{"compound": "ZrTiAs2", "space_group": "P63mc, hexagonal", "method": "r2SCAN", "bare plasma frequency ωpl [eV]": 2.57, "vF,rms [×10⁵ m/s]": 3.40, "ρ0λ product [×10⁻¹⁶ Ω m²]": 27.4, "minimum plasma energy ħω_p [eV]": 2.05, "max. plasma freq. [eV]": 2.80, "electrical resistivity times electron mean free path (ρ·λ) for transport along the best axis [×10⁻¹⁶ Ω m²]": 24.4}
{"compound": "Cs6H3ClF2", "space_group": "C2/m, monoclinic", "method": "r2SCAN+rVV10 shifted to the HSE06 gap", "E_onset (direct absorption, α = 1/μm) [eV]": 4.44, "computed absorption edge offset above Eg [eV]": 0.21, "E_onset (direct absorption, α = 10/μm) [eV]": 4.62, "direct optical absorption coefficient α at λ = 589 nm [per μm]": 0.00, "limiting efficiency of a 0.5-micrometre-thick solar cell based on the direct absorption spectrum [%]": 0.0}
{"compound": "SnGe2SeTe2", "space_group": "I4/mmm, tetragonal", "method": "r2SCAN", "lattice parameter a [Å]": 4.233, "unit-cell edge length c [Å]": 18.00, "mass density [g cm⁻³]": 6.156, "average nearest-neighbor distance ⟨dNN⟩ [Å]": 2.947}
{"compound": "Cs2HfTe3", "space_group": "Cmcm, orthorhombic", "method": "r2SCAN+rVV10", "DOS effective mass md* of the conduction band [m_e]": 1.8, "NC (300 K) [per cm³]": 6.1e+19, "energy difference between the first and second conduction bands [eV]": 0.73, "hole eff. mass [m_e]": 0.38, "hole density-of-states effective mass [m_e]": 1.7, "Nv at 300 K [per cm³]": 5.5e+19}
{"compound": "MnGeO2", "space_group": "Cmc21", "method": "HSE06", "magnetic moment per atom [μB per atom]": 0.00}
{"compound": "Hf0.89Al0.11OxNy glass (N/(N+O) = 0.05)", "method": "r2SCAN+rVV10", "remark": "a learned potential made the glass", "average Born dynamical charge of aluminum [e]": 3.01, "average Born dynamical charge of hafnium [e]": 4.95, "average Born dynamical charge of nitrogen [e]": -3.08, "average Born dynamical charge of oxygen [e]": -2.47}
{"compound": "Ba2AmIrO6", "space_group": "Fm-3m, cubic", "method": "r2SCAN", "N(EF) including spin-orbit coupling [per eV per atom]": 0.22}
{"compound": "Y3Mg3Pd2Cu", "space_group": "P-62m, hexagonal", "method": "r2SCAN", "computed bandgap energy [eV]": 0.00}
{"compound": "EuSi2", "space_group": "I41/amd", "method": "r2SCAN", "bare plasma frequency ωpl [eV]": 2.65, "vF,rms [×10⁵ m/s]": 3.98, "ρ0λ product [×10⁻¹⁶ Ω m²]": 29.7, "minimum plasma energy ħω_p [eV]": 2.36, "max. plasma freq. [eV]": 2.78, "electrical resistivity times electron mean free path (ρ·λ) for transport along the best axis [×10⁻¹⁶ Ω m²]": 27.4}
{"compound": "HfCu4Al", "space_group": "F-43m, cubic", "method": "r2SCAN", "bulk modulus B0 [GPa]": 155}
{"compound": "La2FeNiGe4", "space_group": "Amm2, orthorhombic", "method": "r2SCAN", "average net Bader charge per La atom [e]": 1.51, "average net Bader charge per Fe atom [e]": -0.03, "average net Bader charge per Ni atom [e]": -0.40, "average net Bader charge per Ge atom [e]": -0.65}
{"compound": "VNi3(001) on top of NaF(100)", "method": "r2SCAN+rVV10", "shortest film–substrate distance [Å]": 2.18, "dipole potential step across the interface [eV]": 3.79}
{"compound": "FeB4/Ge(100) interface", "method": "r2SCAN", "interfacial energy σ [J/m2]": 1.71}
{"compound": "BaMg2PtSi", "space_group": "I4mm, tetragonal", "method": "r2SCAN", "average net Bader charge per Ba atom [e]": 1.24, "average net Bader charge per Mg atom [e]": 1.48, "average net Bader charge per Pt atom [e]": -2.40, "average net Bader charge per Si atom [e]": -1.80}
{"compound": "Li2CuAs", "space_group": "P63/mmc, hexagonal", "method": "r2SCAN", "shortest Cu–As distance [Å]": 2.40, "NN Li–Li separation [Å]": 2.60}
{"compound": "2H-molybdenum diselenide", "method": "r2SCAN+rVV10", "B/G": 1.75, "speed of longitudinal sound waves [km s⁻¹]": 3.53, "transverse elastic wave velocity vt [km s⁻¹]": 2.01, "mean sound speed [km s⁻¹]": 2.24, "θD [K]": 242, "κph,min [W/(m K)]": 0.55}